Crystal  Space group  Functional  Result
ZrHf₂Ca₃N₆  C2/m, no. 12  r2SCAN  rms vibrational amplitude of calcium along a single axis at T = 298 K 0.064 angstrom; rms vibrational amplitude of hafnium along a single axis at T = 298 K 0.057 angstrom; rms vibrational amplitude of zirconium along a single axis at T = 298 K 0.058 angstrom; rms vibrational amplitude of nitrogen along a single axis at T = 298 K 0.065 angstrom
Sr₄As₂Te  Fd3̄m, no. 227  r²SCAN+rVV10  rms vibrational amplitude of strontium along a single axis at T = 298 K 0.140 angstrom; rms vibrational amplitude of arsenic along a single axis at T = 298 K 0.138 angstrom; rms vibrational amplitude of tellurium along a single axis at T = 298 K 0.151 angstrom